crystal & space group & case & theory & remark & result \\
\hline
CaY2Rh3 & P4/mmm & - & DFT-r2SCAN & - & Re(ε) at 633 nm -5.0; dielectric loss factor ε″ at 633 nm wavelength 9.1 \\
Pt2Al3 & I4/mmm & - & DFT-r2SCAN & - & (ρλ)_c 56.46 10⁻¹⁶ Ω m² \\
LaRhSi & Pnma & - & DFT-r2SCAN & - & ε$_{2}$ at 3 eV excluding the intraband (Drude) term 16; ε$_{2}$ at 5 eV excluding the intraband (Drude) term 11 \\
Ti-Pd-Au compound TiPd$_{2}$Au & Pmmn & - & DFT-r2SCAN & - & modulus of rigidity (G) 60.2 GPa; Young modulus 163 GPa; Poisson ratio 0.35; mass density 12.3 g/cc; bulk modulus −V(∂P/∂V) 186 GPa; universal elastic anisotropy index 0.56 \\
amorphous (Ta$_{2}$O$_{5}$)$_{0.84}$(La$_{2}$O$_{3}$)$_{0.16}$ & - & - & r2SCAN+rVV10 & a learned potential made the glass; this method failed its lab check; its conductivities tend to be low & harmonic (Allen-Feldman) thermal conductivity at 100 K 0.352 W/m·K; harmonic (Allen-Feldman) thermal conductivity at 150 K 0.464 W/m·K; harmonic (Allen-Feldman) thermal conductivity at 200 K 0.544 W/m·K; harmonic (Allen-Feldman) thermal conductivity at 250 K 0.603 W/m·K; harmonic (Allen-Feldman) thermal conductivity at 400 K 0.704 W/m·K; harmonic (Allen-Feldman) thermal conductivity at 500 K 0.738 W/m·K \\
niobium vanadium oxide Nb$_{3}$V$_{3}$O$_{8}$ & P2$_{1}$/m & - & r2SCANh & - & magnetic moment per atom 0.00 μ_B/atom \\
CaAsS$_{3}$ & R$\bar{3}$ & cell parameters taken from CaPS$_{3}$ & HSE06+BSE & - & exciton binding energy (lowest direct state) 0.554 eV \\
Ba-Mg-Ag compound BaMg$_{2}$Ag$_{2}$ & I4/mmm & - & DFT-r2SCAN & - & EFG V$_{zz}$ (Ba) -2.81 ×10²¹ V/m²; EFG asymmetry (Ba) 0.00; abs(C$_{Q}$) for Ba 16.1 MHz; max. NQR freq. (Ba) 8.03 MHz; EFG V$_{zz}$ (Mg) 0.54 ×10²¹ V/m²; EFG asymmetry (Mg) 0.00 \\
lanthanum gold sulfide LaAuS$_{2}$ & R$\bar{3}$m & (10$\bar{1}$0) face, 7.7 Å thick film & DFT-PBEsol & - & γ$_{surf}$ 0.56 J/m² \\
Sr2Ca8Zn & C2/m & - & DFT-r2SCAN & - & EFG V$_{zz}$ (Sr) -1.50 ×10²¹ V/m²; EFG asymmetry (Sr) 0.49; abs(C$_{Q}$) for Sr 11.1 MHz; max. NQR freq. (Sr) 1.81 MHz; EFG V$_{zz}$ (Zn) 3.55 ×10²¹ V/m²; EFG asymmetry (Zn) 0.66 \\
Cu2HgSnTe2S2 & C2 & (110) surface, ending in half a plane of Hg over Te and, on the other side, ending in half a plane of Hg over S & r2SCAN+rVV10 & - & mean surface energy γ 0.51 J/m²; average tensile surface stress (τ$_{11}$ + τ$_{22}$)/2 0.0 N/m \\
PdAuTeO6 & C2/c & at 300 K & DFT-r2SCAN & - & frequency at 50% cumulative lattice thermal conductivity 60 1/cm; frequency at 90% cumulative lattice thermal conductivity 165 1/cm \\